| compound | space group | system | method | remark | result |
|---|---|---|---|---|---|
| tetragonal lead titanate | #99 | point defect Ti$_{\mathrm{Pb}}$ | DD-RSH-CAM | further charges may be stable | emission FWHM at 300 K for electron capture in charge state +2 0.72 eV |
| Ga$_2$SrGe$_2$O$_8$ | #14 | point defect Mg$_{\mathrm{Ga}}$, site multiplicity 4, Wyckoff letter e, coordinates 0.43 0.08 0.73 | r²SCAN with HSE06 band edges | - | emission FWHM at 300 K for electron capture in charge state 0 0.72 eV |
| BeCdTe$_2$ | #122 | point defect Cd$_{\mathrm{i}}$ | r²SCAN+rVV10 with HSE06 band edges | - | spectral width of the emission at T = 300 K (h⁺ capture, initial q = 0) 0.26 eV |
| antifluorite sodium selenide | - | point defect V$_{\mathrm{Se}}$ | r²SCAN+rVV10 with HSE06 band edges | further charges may be stable | emission FWHM at 300 K for electron capture in charge state +2 0.45 eV |
| Sr2TiO3F2 | P4/nmm | N on O's site, site 4f at 0.75 0.25 0.29 | r²SCAN with HSE06 band edges | further charges may be stable | emission FWHM at 300 K for electron capture in charge state 0 0.72 eV |
| TiMg$_3$BaN$_4$ | #8 | point defect V$_{\mathrm{Ba}}$ | r²SCAN with HSE06 band edges | - | emission FWHM at 300 K for electron capture in charge state -1 0.45 eV |
| 4H-silicon carbide | #186 | point defect La$_{\mathrm{Si}}$, site at 0 0 0, multiplicity 2, Wyckoff letter a | DD-RSH-CAM | - | emission FWHM at 300 K for electron capture in charge state 0 0.45 eV |
| Mg3Se2S | Cc | Tm on Mg's site, site 4a at 0 0.08 0 | r²SCAN+rVV10 with HSE06 band edges | further charges may be stable | spectral width of the emission at T = 300 K (h⁺ capture, initial q = 0) 0.52 eV |
| Ga$_2$TeSe$_2$ | #109 | point defect N$_{\mathrm{Se}}$ | r²SCAN+rVV10 with HSE06 band edges | further charges may be stable | emission FWHM at 300 K for electron capture in charge state 0 0.40 eV |
| CaC2O4 | Pmna | N on O's site, site 8i at 0.18 0.05 0.39 | r²SCAN with HSE06 band edges | - | spectral width of the emission at T = 300 K (h⁺ capture, initial q = -1) 0.75 eV |
| Sr$_2$Ge$_2$Se$_5$ | #14 | point defect V$_{\mathrm{Se}}$, site multiplicity 4, Wyckoff letter e, coordinates 0.1 0.09 0.94 | r²SCAN+rVV10 with HSE06 band edges | further charges may be stable | spectral width of the emission at T = 300 K (h⁺ capture, initial q = -2) 0.34 eV |
| ZnAg$_2$SiTe$_4$ | #82 | point defect P$_{\mathrm{Si}}$ | r²SCAN+rVV10 with HSE06 band edges | - | emission FWHM at 300 K for electron capture in charge state +1 0.22 eV |
| HfSiO4 | I41/amd | W on Si's site | DD-RSH-CAM | - | emission FWHM at 300 K for electron capture in charge state +2 0.90 eV |
| Y$_2$CaO$_4$ | #63 | point defect V$_{\mathrm{O}}$, Wyckoff position 4c at (0, 0.47, 0.25) | r²SCAN with HSE06 band edges | further charges may be stable | spectral width of the emission at T = 300 K (h⁺ capture, initial q = +1) 0.61 eV |
| monoclinic gallium oxide | - | point defect Bi$_{\mathrm{Ga}}$, 4i position, fractional coordinates 0.34, 0, 0.19 | r²SCAN with HSE06 band edges | further charges may be stable | spectral width of the emission at T = 300 K (h⁺ capture, initial q = 0) 0.61 eV |
| wurtzite aluminum nitride | #186 | point defect C$_{\mathrm{Al}}$ | DD-RSH-CAM | - | spectral width of the emission at T = 300 K (h⁺ capture, initial q = 0) 0.82 eV |
| tetragonal lanthanum oxyfluoride | - | point defect S$_{\mathrm{F}}$ | r²SCAN with HSE06 band edges | - | emission FWHM at 300 K for electron capture in charge state 0 0.61 eV |
| Zn$_4$P$_6$S$_{18}$ | #12 | point defect V$_{\mathrm{S}}$, 4i position, fractional coordinates 0.4, 0, 0.12 | r²SCAN+rVV10 with HSE06 band edges | further charges may be stable; From another starting structure this defect rearranged the whole cell, so a lower form exists, its energies are upper limits, and its levels may be wrong | spectral width of the emission at T = 300 K (h⁺ capture, initial q = -1) 0.65 eV |
| Zn$_3$P$_2$S$_8$ | #118 | point defect Cu$_{\mathrm{Zn}}$, site at 0 0 0, multiplicity 2, Wyckoff letter a | r²SCAN with HSE06 band edges | further charges may be stable | emission FWHM at 300 K for electron capture in charge state 0 0.29 eV |
| Al7BN8 | Cm | interstitial Al | r²SCAN with HSE06 band edges | - | emission FWHM at 300 K for electron capture in charge state +3 0.78 eV |
| Mg3Nb2O8 | Cmce | F on O's site, site 16g at 0.24 0.12 0.49 | r²SCAN with HSE06 band edges | further charges may be stable | spectral width of the emission at T = 300 K (h⁺ capture, initial q = 0) 0.76 eV |
| GaAl3N4 | Pm | N vacancy, site 1a at 0.88 0 0.34 | r²SCAN with HSE06 band edges | further charges may be stable | spectral width of the emission at T = 300 K (h⁺ capture, initial q = 0) 0.57 eV |
| lithium hafnate (Li$_2$HfO$_3$) | #15 | point defect F$_{\mathrm{O}}$, crystallographic site 8f, atomic coordinates (0.23, 0.42, 0.51) | r²SCAN with HSE06 band edges | further charges may be stable | spectral width of the emission at T = 300 K (h⁺ capture, initial q = 0) 0.76 eV |
| ZnCa$_2$O$_3$ | #36 | point defect Fe$_{\mathrm{Zn}}$ | r²SCAN with HSE06 band edges | further charges may be stable | spectral width of the emission at T = 300 K (h⁺ capture, initial q = 0) 0.66 eV |
| SrGaTaO5 | C2/c | O vacancy, site 8f at 0.2 0.44 0.91 | r²SCAN with HSE06 band edges | further charges may be stable | spectral width of the emission at T = 300 K (h⁺ capture, initial q = 0) 0.72 eV |
| LaGeBO5 | P31 | Ge on La's site | r²SCAN with HSE06 band edges | - | emission FWHM at 300 K for electron capture in charge state +1 0.82 eV |
| Al$_2$K$_3$As$_3$ | #11 | point defect Pr$_{\mathrm{K}}$, site multiplicity 2, Wyckoff letter e, coordinates 0.03 0.25 0.15 | r²SCAN+rVV10 with HSE06 band edges | further charges may be stable | spectral width of the emission at T = 300 K (h⁺ capture, initial q = +1) 0.26 eV |
| Mg2GaSbN4 | Pmn21 | Fe on Mg's site | r²SCAN with HSE06 band edges | - | spectral width of the emission at T = 300 K (h⁺ capture, initial q = 0) 0.40 eV |
| YScO2Se | P21/m | Zr on Y's site | r²SCAN with HSE06 band edges | further charges may be stable | spectral width of the emission at T = 300 K (h⁺ capture, initial q = 0) 0.46 eV |
| Bi$_3$AcS$_6$ | #11 | point defect Sn$_{\mathrm{Bi}}$, site multiplicity 2, Wyckoff letter e, coordinates 0.06 0.25 0.16 | r²SCAN+rVV10 with HSE06 band edges | further charges may be stable | spectral width of the emission at T = 300 K (h⁺ capture, initial q = -1) 0.37 eV |
| SnZn$_2$Se$_4$ | #82 | point defect Sb$_{\mathrm{Sn}}$ | r²SCAN+rVV10 with HSE06 band edges | - | spectral width of the emission at T = 300 K (h⁺ capture, initial q = 0) 0.30 eV |
| AlGaO$_3$ | #155 | point defect V$_{\mathrm{Al}}$ | HSE06 hybrid DFT | - | emission FWHM at 300 K for electron capture in charge state -2 0.78 eV |